First-principles data

With DFT (r2SCAN), we obtain for As₂K₂Ni (Cmcm) a unit cell volume (20 atoms) of 526.4 Å³.